Calculated properties

With DFT (r2SCAN), we obtain for ZrFe2Si2(103) surface (No. 139) (top layer Fe, then Si) a moment within spheres of topmost atoms (Fe) of 2.46 μB.
Calculations on the (111) surface of Fe2NiPd (P4/mmm) (ending in Fe2NiPd over Fe2NiPd) with DFT (r2SCAN) yield a moment within spheres of topmost atoms (Fe) of 3.23 μB, a moment within spheres of topmost atoms (Ni) of 0.83 μB and a moment within spheres of topmost atoms (Pd) of 0.31 μB.
With r2SCAN+U, we obtain for NiTi2O5(001) surface (No. 63) (top layer half a plane of NiO, then O) a moment within spheres of topmost atoms (Ni) of 1.62 μB.
With r2SCAN+U, we obtain for ZnFe2(AsO4)2(OH)2(011) surface (No. 14) (top layer O, then half a plane of Zn and OH) a moment within spheres of topmost atoms (Fe) of 3.82 μB.
With DFT (r2SCAN), we obtain for the (100) face of copper manganese arsenide (MnCuAs) (No. 62) (top layer Mn, then Cu) a moment within spheres of topmost atoms (Mn) of 3.98 μB.